Calculated properties

We ran r2SCAN+rVV10 on the (110) surface of Ba2Sb2O7 (Imma) (remark: may be polar) and found that its γ_surf is 1.3 J/m^2.
When the (010) facet of AuBi5Ag6Cs12Cl36 (C2/m, No. 12) is calculated with DFT-r2SCAN, the γ_surf is 0.2 J/m^2.